With r2SCAN+U, we obtain for monoclinic K₅Ce₂(SO₄)₆·H₂O [Cc, No. 9] a 1s orbital population per H atom (occupied states) of 0.4, a normalized first moment of the occupied H 1s projected density of states about EF of -7.01 eV, a 3p orbital population per S atom (occupied states) of 1.2, a normalized first moment of the occupied S 3p projected density of states about EF of -7.07 eV, a 2p orbital population per O atom (occupied states) of 4.9 and a normalized first moment of the occupied O 2p projected density of states about EF of -3.77 eV.

With r²SCAN, we obtain for hexagonal Zr₅AgSb₃ [P6₃/mcm, No. 193] an average interband ε₂ between 800 and 2500 nm of 36.

With v2-sregTM, we obtain for the (100) surface of SrAu2Al2 [I4/mmm] (6.5 Å film) a DOS within ~0.2 eV of EF of 0.493 states/eV per atom.

With r2SCAN+rVV10, we obtain for tetragonal TeO₂(101) with a rhombohedral PtCoO₂(112̄0) overlayer a shortest interatomic distance across the interface of 1.82 Å and an interface dipole of -0.11 eV.

In experiments on TiO2 (anatase, I41/amd), the electron mass is 1 m_e (single crystal) and the electron mass is 1 m_e (approximate). Calculations on titanium dioxide-II with r²SCAN yield an effective electron mass in the a direction of 2.6 m0, an electron effective mass me* along the c direction of 3.1 m0 and an electron m* (∥ b) of 4.5 m0.

Calculations on WPd12Sn3 [P4/mmm] with r²SCAN yield a mean net atomic charge of W from Bader analysis of 1.12 e, a mean net atomic charge of Pd from Bader analysis of -0.30 e and a mean net atomic charge of Sn from Bader analysis of 0.83 e.

Calculations on monoclinic Rb₂BaThO₄ [P2/m, No. 10] with HSE yield a calculated direct band gap of 4.08 eV, a calculated band-gap energy (incl. SOC) of 3.95 eV and a calculated minimum vertical band gap in the presence of SOC of 3.95 eV.

Calculations on a vacancy on the P sublattice in monoclinic Sr₂AlGeP [P2₁/m, No. 11] with DD-RSH-CAM (remark: further charges may be stable) yield a transition level ε(+/0) measured from the VBM of 0.65 eV and a transition level ε(+/0) measured down from the CBM of 0.02 eV.

Calculations on Bi3SbS4Te2 [Pm] with r2SCAN+D3(BJ) (remark: doubtful: the cell and its end members may not have kept one structure) yield a formation energy referenced to the R3̄m phases of Bi₂S₂Te and Sb₂S₂Te of -1.619 meV/atom.

Calculations on tetragonal SrAlN [P4/nmm, No. 129] with GGA-PBEsol yield a lowest zone-center optical phonon frequency (negative if imaginary) of 98.93 cm-1.

With r²SCAN, we obtain for triclinic Li₄PoO₅ [P1̄, No. 2] an average volume per atom of 10 Å3/atom.

With r²SCAN, we obtain for Fe2MoAl [Fm-3m] a ΔHf of -0.1 eV atom⁻¹.

Calculations on monoclinic C₄H₁₁BBrF₄N [P2₁/m, No. 11] with r2SCAN+rVV10 yield a calculated direct band gap of 5.62 eV.

Calculations on a (101)-oriented surface of tetragonal Hf₃RhCu₂ [P4/mmm, No. 123] (9.2 Å thick film) with mBEEF (remark: doubtful: it includes the strain energy of another functional's geometry) yield a specific surface energy of 1.9 J/m2.

In the lab, AlP (adamantine, F-43m) shows a band gap of 2.41 eV (300 K). Calculations on wurtzite AlP [P63mc] with LDA yield a calculated Eg of 1.8 eV.

With r²SCAN, we obtain for rhombohedral SrNi₂IrGa₄ [R3̄m, No. 166] a reflectivity at 450 nm of 42 %, a reflectivity at 550 nm of 48 %, a reflectivity at 633 nm of 55 % and a reflectivity at 650 nm of 56 %.

With r²SCAN, we obtain for hexagonal Zr₆Si₂P [P6̄2m, No. 189] a bandwidth of hyperbolic dispersion of 0.00 eV and an average interband ε₂ between 800 and 2500 nm of 38.

Calculations on Ba2Zr6O13 [C2/m] with r²SCAN yield a CIE 1976 lightness of 40, an a* (CIELAB colour) of 3, a colour coordinate b* of -6 and a C* value in CIELAB color space of 6.

Calculations on tetragonal BaZnGa₂Al [I4̄m2, No. 119] with r²SCAN yield a bulk elastic modulus of 56 GPa.

With r²SCAN, we obtain for a (100)-oriented surface of cubic SrIrP [P2₁3, No. 198] (terminated by P over Sr) a workfunction of 3.3 eV.

With r²SCAN, we obtain for orthorhombic Cu₂HgSiSe₄ [Pmn2₁, No. 31] a maximum directional lattice thermal conductivity at room temperature from the Boltzmann transport equation with r2SCAN of 1.43 W/(m K).

Calculations on triclinic C₂₂H₃₀N₄O₁₂Zn₃ [P1̄, No. 2] with r2SCAN+rVV10 yield a ΔHf of -0.5 eV atom⁻¹.

Calculations on G-phase Nb₆Co₁₆Si₇ with r²SCAN yield a plasma frequency ωp of 1.22 eV, a root-mean-square Fermi velocity of 1.00 ×10⁵ m/s and an electrical resistivity times electron MFP of 37.1 ×10⁻¹⁶ Ω m².

With r²SCAN, we obtain for orthorhombic ordered Ba₀.₅Sr₁.₅In [Pmc2₁, No. 26] a 5p orbital population per Ba atom (occupied states) of 6.0, a normalized first moment of the occupied Ba 5p projected density of states about EF of -14.18 eV, a 5s orbital population per In atom (occupied states) of 1.7, a normalized first moment of the occupied In 5s projected density of states about EF of -4.96 eV, a 5p orbital population per In atom (occupied states) of 3.5 and a normalized first moment of the occupied In 5p projected density of states about EF of -0.78 eV.

With r2SCAN+rVV10 with HSE06 band edges, we obtain for Pnma Pt2Ge3(100) on P-4m2 CdZnTe2(100) [zincblende (110)] (remark: this method failed a lab check: a barrier's change between two metals on one substrate) an n-type barrier height of 1.04 eV and a p-type barrier height of 0.49 eV.

Calculations on trigonal Rb₂RhAgH₆ [P3̄m1, No. 164] with r²SCAN yield an energy above the ground-state hull of 7 meV/atom, an atomization energy per atom of 2.68 eV atom⁻¹ and a density ρ of 3.93 g/cm3.

Calculations on hexagonal NbW₂AlC₂ [P6₃/mmc, No. 194] with SevenNet-l3i5 (machine-learned potential) yield an elastic tensor component C44 of 92.25 GPa, a ν_VRH of 0.356, a speed of sound (longitudinal, polycrystalline) of 5.526 km s⁻¹, an isotropic aggregate VS of 2.611 km s⁻¹ and an elastic Debye temperature θD of 373.5 K.

Calculations on Sn on the In site in rhombohedral InGaO₃ [R3̄, No. 148] (growth conditions giving the lowest defect formation energy) with r2SCAN with HSE06 band edges yield a formation energy (EF = Eg/2) of -1.39 eV.

With r²SCAN, we obtain for SrP3 [C2/m] a stiffness coefficient c44 of 32.8 GPa, a stiffness coefficient c55 of 23.8 GPa, a stiffness coefficient c66 of 25.7 GPa, a stiffness coefficient c15 of 7.4 GPa, a stiffness coefficient c25 of 8.6 GPa and a stiffness coefficient c35 of -1.3 GPa.

With r2SCAN+rVV10, we obtain for orthorhombic Sr₂CaS₃ [Immm, No. 71] (for T = 600 K) a phonon frequency at which cumulative κ_lat reaches 50% of the total of 61 cm-1 and a phonon frequency at which cumulative κ_lat reaches 90% of the total of 139 cm-1.

With r²SCAN, we obtain for monoclinic CaGdAgS₃ [C2/m, No. 12] a mean atomic spin moment of gadolinium including its induced spin density of 7 μ_B.

With r2SCAN with HSE06 band edges, we obtain for interstitial O in AlVO4 [C2/m] (in the growth that favours it most) a formation energy (charge +2, Fermi level at VBM) of 0.34 eV, a formation energy (charge +1, Fermi level at VBM) of 1.38 eV, a formation energy (charge 0, Fermi level at VBM) of 3.06 eV, a formation energy (charge -1, Fermi level at VBM) of 6.15 eV and a formation energy (charge -2, Fermi level at VBM) of 7.58 eV.